[r2SCAN+U shifted to the HSE06 gap] Ra2GdCu2CoO7 (Pmmm): long-wavelength index of refraction = 2.49, ion-clamped dielectric constant = 6.18, real part of the complex refractive index at 589 nm = 3.10, static electronic birefringence = 0.419, refractive-index anisotropy at 589 nm = 0.967, direct absorption edge (α = 1 μm⁻¹) = 2.26 eV